DFT results

## Mn2Ga5 in P4/mbm, #127
PET-OMat-S (machine-learned potential) results
unit cell volume (14 atoms): 208.5 Å³

## Ta3W2CN4 in P3m1, #156
rVV10 results
cell volume (Z = 1): 110.0 Å³